* Cs2BeTiS4 (Fddd, orthorhombic): DFT-r2SCAN conventional cell volume (64 atoms) 1933 Å³, volume per atom 30.20 Å³
* Kr (Fm-3m, cubic): PET-OMAD-S+D3(BJ) (machine-learned potential) volume of the unit cell (4 atoms) 598.0 Å³, volume per atom 149.5 Å³